DFT results

At the r2SCAN meta-GGA level, Ge₁₁HgO₄₈Ti₁₁W (Amm2) shows a volume of the unit cell (144 atoms) of 1469 Å³.

At the PET-OMAD-S (machine-learned potential) level, Al₂Se₄Te (I4/m) shows a volume of the unit cell of 350.5 Å³ and a number of atoms in the cell of 14.

At the r2SCAN meta-GGA level, Cs₃Ge (C2) shows a volume of the unit cell (32 atoms) of 2516 Å³.

According to r²SCAN+rVV10, AlBiCdTe (R3m) has a volume of the unit cell (hexagonal axes) of 396.6 Å³ and a number of formula units Z of 3.

According to DFT (PBEsol), Si₂TaV₅ (P-4m2) has a volume of the unit cell of 106.0 Å³ and a number of formula units Z of 1.

At the r²SCAN+rVV10 level, Cl₂Fr₂HgI₂ (P2₁/m) shows a volume of the unit cell (Z = 2) of 587.7 Å³.

According to r2SCAN meta-GGA, BNbNi (Cmcm) has a volume of the unit cell of 133.0 Å³ and a number of formula units Z of 4.

At the DFT (PBEsol) level, ClCs₂PZr (P-6m2) shows a volume of the unit cell (Z = 1) of 194.6 Å³ and a volume per atom of 38.92 Å³.

According to WC, BeMg₃O₄ (I-42m) has a volume of the unit cell (16 atoms) of 171.0 Å³ and a volume per atom of 10.69 Å³.

According to r²SCAN+U, CoInO₃ (R3c) has a volume of the unit cell (hexagonal axes, 30 atoms) of 308.4 Å³.

At the DFT (PBEsol) level, NaCl-type SeSr shows a volume of the unit cell (Z = 4) of 239.0 Å³.

At the r2SCAN meta-GGA level, Br₂GeI₄In₂Pb (Cm) shows a volume of the unit cell of 785.9 Å³ and a number of atoms in the cell of 20.

According to DFT (PBEsol), C₂N₂Nb₃Ta₅ (Pm) has a volume of the unit cell of 161.9 Å³ and a number of atoms in the cell of 12.

At the PBEsol+D3 level, Bi₂GeSiTe₆ (P31m) shows a volume of the unit cell of 312.4 Å³ and a number of formula units Z of 1.

According to r2SCAN meta-GGA, AuIn₃P₂Te₂ (P-4m2) has a volume of the unit cell (Z = 1) of 234.9 Å³ and a volume per atom of 29.37 Å³.

At the r2SCAN meta-GGA level, InLiTe₂ (I4/mcm) shows a volume of the unit cell (16 atoms) of 481.8 Å³ and a volume per atom of 30.11 Å³.

At the r2SCAN meta-GGA level, BaCu₂Ga₂ (C2/c) shows a volume of the unit cell (Z = 4) of 433.2 Å³.

At the DFT-LDA level, Mg₆SnZn (P4/mmm) shows a volume of the unit cell of 166.1 Å³ and a number of atoms in the cell of 8.

At the DFT (PBEsol) level, CaHg2Zn3 (P6/mmm) shows a volume of the unit cell of 117.7 Å³, a number of atoms in the cell of 6 and a volume per atom of 19.61 Å³.

According to r2SCAN meta-GGA, BiCs₂SbTe₄ (C2/m) has a volume of the unit cell of 650.6 Å³ and a number of atoms in the cell of 16.

According to WC, BIn₃P₄ (Amm2) has a volume of the unit cell of 351.2 Å³, a number of atoms in the cell of 16 and a volume per atom of 21.95 Å³.

According to r2SCAN meta-GGA, Mo₂Pt₃Rh₃ (P-6m2) has a volume of the unit cell of 117.0 Å³ and a number of atoms in the cell of 8.

According to r²SCAN+rVV10, Cd₃Na₁₃ (Amm2) has a volume of the unit cell of 1007 Å³ and a number of atoms in the cell of 32.

At the r2SCAN meta-GGA level, Bi₂Ca₂SSr₂ (Fmmm) shows a volume of the unit cell of 954.9 Å³, a number of atoms in the cell of 28 and a volume per atom of 34.10 Å³.

At the HSE06 hybrid DFT level, AlCoMnNi (F-43m) shows a volume of the unit cell (16 atoms) of 193.9 Å³ and a volume per atom of 12.12 Å³.

At the r2SCAN meta-GGA level, GeIr₂Pd (Cm) shows a volume of the unit cell of 2381 Å³, a number of atoms in the cell of 160 and a volume per atom of 14.88 Å³.

At the MS-B86bl level, Co₉FeIn₂N₃ (P-3m1) shows a volume of the unit cell of 163.6 Å³, a number of formula units Z of 1 and a volume per atom of 10.90 Å³.

At the DFT (PBEsol) level, MoRe3S4Te4 (R3m) shows a volume of the unit cell (hexagonal axes, Z = 3) of 761.0 Å³.

At the r2SCAN meta-GGA level, CEr₄Pb₂ (I4/mmm) shows a volume of the unit cell (14 atoms) of 356.3 Å³.

According to DFT (PBEsol), Ge₂InPr₂ (P4/mbm) has a volume of the unit cell (Z = 2) of 234.5 Å³ and a volume per atom of 23.45 Å³.

According to r²SCAN+rVV10, Se₅SnWZn (P-1) has a volume of the unit cell of 1518 Å³ and a number of formula units Z of 8.

At the MACE-MPA-0 (machine-learned potential) level, AgGaSeTe (Fmmm) shows a volume of the unit cell (Z = 8) of 803.8 Å³ and a volume per atom of 25.12 Å³.